Computed values

Crystal; Space group; Method; Result
wurtzite MgSe; P63mc; PBE; "conventional cell volume 107.6 Å³; number of formula units Z 2; volume per atom 26.90 Å³"
ClH2O2Tm; P2_1/m; optB86b-vdW; "volume of the unit cell 136.8 Å³; number of atoms in the cell 12"
Ag7Al3; C2/m; r2SCAN; "unit cell volume 330.6 Å³; number of atoms in the cell 20"
Al2Ca3O12Si3; Ia-3d; r2SCAN0; unit cell volume (Z = 8) 1637 Å³
Nb2S6W; P-6m2; BEEF-vdW; "volume of the unit cell 186.8 Å³; number of atoms in the cell 9"
L10 IrMn; P4/mmm; PBEsol; unit-cell volume (Z = 1) 25.28 Å³
AlMgSi; P4/nmm; r2SCAN; "volume of the conventional unit cell 107.1 Å³; number of formula units Z 2; volume per atom 17.85 Å³"
half-Heusler LuPtBi; F-43m; PBE; "cell volume V (12 atoms) 297.6 Å³; volume per atom 24.80 Å³"
Ni4SiGe3; Pm; PBE; "unit cell volume 106.9 Å³; number of formula units Z 1; volume per atom 13.36 Å³"
Li3AuBr4; I4/mmm; PET-OMat-S (machine-learned potential); cell volume V (16 atoms) 359.1 Å³
FeMnSi; P-62m; r2SCAN; "cell volume V (9 atoms) 108.7 Å³; volume per atom 12.08 Å³"
SbGaCl6; C2; PET-MAD-S 1.6+D3(BJ) (machine-learned potential); conventional cell volume (Z = 2) 418.4 Å³
Ca3PdPt8; R3m; r2SCAN; conventional cell volume (hexagonal axes, Z = 3) 650.5 Å³
Sc2Ni6P5; I4/mmm; r2SCAN; conventional cell volume (Z = 2) 328.6 Å³
O7Sb2Sn2; Fd-3m; PBEsol; cell volume (Z = 8) 1163 Å³
SbSeSi2Te2; Pm; rVV10; "unit-cell volume (Z = 2) 341.0 Å³; volume per atom 28.42 Å³"
F2OP2Si; P1; r2SCAN+rVV10; unit cell volume (72 atoms) 1187 Å³
MgSe3TeZn3; P3m1; PET-OMAD-S+D3(BJ) (machine-learned potential); "cell volume 191.0 Å³; number of atoms in the cell 8"
TiW3; R-3m; EAM (force field); "unit cell volume (hexagonal axes) 195.1 Å³; number of atoms in the cell 12"
SeTi; P-6m2; r2SCAN+D4; "cell volume 33.88 Å³; number of atoms in the cell 2; volume per atom 16.94 Å³"
CaCoNiSi2; I-4m2; r2SCAN+rVV10; "volume of the conventional unit cell 147.6 Å³; number of atoms in the cell 10"
AlGa3In2N6; Cm; PET-OMAD-S (machine-learned potential); cell volume V (Z = 2) 299.7 Å³
CuSnO2; C2/m; MACE-MPA-0+D3(BJ) (machine-learned potential); cell volume V (Z = 4) 280.6 Å³
BiNbTe4; Imma; PET-OMAD-S (machine-learned potential); "unit cell volume 775.9 Å³; number of atoms in the cell 24"
MgLu2HfO6; R3; PBEsol; "unit-cell volume (hexagonal axes) 369.6 Å³; number of formula units Z 3"
Fe5NiPt4; Pmmm; r2SCAN; "volume of the conventional unit cell 134.4 Å³; number of formula units Z 1"
CaP4Rh3Tc3; P-6m2; PBEsol; volume of the unit cell (Z = 1) 153.2 Å³
Al3LiSi6; Cmmm; r2SCAN; unit cell volume (40 atoms) 705.2 Å³
BiFeO3; R3m; MACE-MPA-0 (machine-learned potential); "volume of the unit cell (hexagonal axes) 205.5 Å³; number of formula units Z 3"
LiZn2GaAl; F222; MACE-MPA-0 (machine-learned potential); unit cell volume (20 atoms) 359.8 Å³
As2Ba; P6/mmm; PBE; cell volume (Z = 1) 86.53 Å³
SrLiAuGeS2Se2; P1; HSE06; "unit cell volume 193.1 Å³; number of atoms in the cell 8; volume per atom 24.14 Å³"